Computed values

Compound	Space group	Case	Theory	Directionally averaged lattice thermal conductivity κ_l at room temperature from the phonon BTE with PBEsol force constants [W/mK]	Smallest principal value of the PBEsol BTE lattice thermal conductivity tensor at room temperature [W/mK]	max/min anisotropy ratio of κ_lat at room temperature from Boltzmann transport calculations using the PBEsol functional	Mean frequency-normalised phonon broadening at room temperature from Boltzmann transport with the PBEsol functional [%]	κ_C/(κ_P + κ_C) at room temperature (PBEsol phonon BTE) [%]
antiperovskite Li3OBr	Pm-3m	temperature: 300	Boltzmann equation in PBEsol	5.09	5.09	1.00	4.10	7.00